Simulation summary

Calculations on Tb7NiI12 (space group R-3) with r2SCAN+rVV10 shifted to the HSE06 gap (remark: 4f levels left out) yield a theoretical optical absorption onset relative to Eg of 0.23 eV, a direct optical absorption onset E_onset at 10 μm⁻¹ of 0.81 eV, a direct absorption coefficient at 589 nm of 8.5 per μm and a limiting efficiency of a 0.5-micrometre-thick solar cell based on the direct absorption spectrum of 4.5 %.
Calculations on GeSb2Te4 (space group Pbam) with r2SCAN+rVV10 shifted to the HSE06 gap yield a theoretical optical absorption onset relative to Eg of 0.69 eV, a direct optical absorption onset E_onset at 10 μm⁻¹ of 1.20 eV, a direct absorption coefficient at 589 nm of 39 per μm and a limiting efficiency of a 0.5-micrometre-thick solar cell based on the direct absorption spectrum of 5.3 %.
Calculations on Ba2MnInS5 (space group Cmc21) with r2SCAN+rVV10 shifted to the HSE06 gap yield a theoretical optical absorption onset relative to Eg of 0.15 eV, a direct optical absorption onset E_onset at 10 μm⁻¹ of 1.16 eV, a direct absorption coefficient at 589 nm of 12 per μm and a limiting efficiency of a 0.5-micrometre-thick solar cell based on the direct absorption spectrum of 26.6 %.
With r2SCAN+rVV10 shifted to the HSE06 gap, we obtain for Sr4BiTe2Br (space group I4/mmm) a theoretical optical absorption onset relative to Eg of 0.06 eV, a direct optical absorption onset E_onset at 10 μm⁻¹ of 2.45 eV, a direct absorption coefficient at 589 nm of 4.5 per μm and a limiting efficiency of a 0.5-micrometre-thick solar cell based on the direct absorption spectrum of 27.8 %.
With r2SCAN+rVV10 shifted to the HSE06 gap, we obtain for Tl2ReI2Cl4 (space group C2/m) a theoretical optical absorption onset relative to Eg of 0.16 eV, a direct optical absorption onset E_onset at 10 μm⁻¹ of 2.84 eV, a direct absorption coefficient at 589 nm of 0.00 per μm and a limiting efficiency of a 0.5-micrometre-thick solar cell based on the direct absorption spectrum of 11.2 %.
Calculations on Li2Mn3PuS6 (space group C2/m) with r2SCAN shifted to the HSE06 gap yield a theoretical optical absorption onset relative to Eg of 0.10 eV, a direct optical absorption onset E_onset at 10 μm⁻¹ of 1.51 eV, a direct absorption coefficient at 589 nm of 39 per μm and a limiting efficiency of a 0.5-micrometre-thick solar cell based on the direct absorption spectrum of 29.7 %.
With r2SCAN shifted to the HSE06 gap, we obtain for Ca2ThH8 (space group Immm) a theoretical optical absorption onset relative to Eg of 1.07 eV, a direct optical absorption onset E_onset at 10 μm⁻¹ of 3.49 eV, a direct absorption coefficient at 589 nm of 0.00 per μm and a limiting efficiency of a 0.5-micrometre-thick solar cell based on the direct absorption spectrum of 1.4 %.
Calculations on Cs3Pu2ZrTe6 (space group C2/m) with r2SCAN+rVV10 shifted to the HSE06 gap yield a theoretical optical absorption onset relative to Eg of 0.01 eV, a direct optical absorption onset E_onset at 10 μm⁻¹ of 0.64 eV, a direct absorption coefficient at 589 nm of 10 per μm and a limiting efficiency of a 0.5-micrometre-thick solar cell based on the direct absorption spectrum of 18.7 %.
With r2SCAN+U+rVV10 shifted to the HSE06 gap, we obtain for LiMnBr4 (space group P-1) a theoretical optical absorption onset relative to Eg of 0.14 eV, a direct optical absorption onset E_onset at 10 μm⁻¹ of 1.78 eV, a direct absorption coefficient at 589 nm of 23 per μm and a limiting efficiency of a 0.5-micrometre-thick solar cell based on the direct absorption spectrum of 26.9 %.
Calculations on BaAu2GeSe2S2 (space group C2) with r2SCAN+rVV10 shifted to the HSE06 gap yield a theoretical optical absorption onset relative to Eg of 1.06 eV, a direct optical absorption onset E_onset at 10 μm⁻¹ of 2.94 eV, a direct absorption coefficient at 589 nm of 0.36 per μm and a limiting efficiency of a 0.5-micrometre-thick solar cell based on the direct absorption spectrum of 12.4 %.
With r2SCAN shifted to the HSE06 gap, we obtain for Ba3ReO5Cl2 (space group Cmcm) a theoretical optical absorption onset relative to Eg of 0.06 eV, a direct optical absorption onset E_onset at 10 μm⁻¹ of 5.66 eV, a direct absorption coefficient at 589 nm of 0.00 per μm and a limiting efficiency of a 0.5-micrometre-thick solar cell based on the direct absorption spectrum of 4.2 %.
Calculations on KNdTe2 (space group R-3m) with r2SCAN+rVV10 shifted to the HSE06 gap (remark: 4f levels left out) yield a theoretical optical absorption onset relative to Eg of 0.83 eV, a direct optical absorption onset E_onset at 10 μm⁻¹ of 2.82 eV, a direct absorption coefficient at 589 nm of 0.00 per μm and a limiting efficiency of a 0.5-micrometre-thick solar cell based on the direct absorption spectrum of 5.7 %.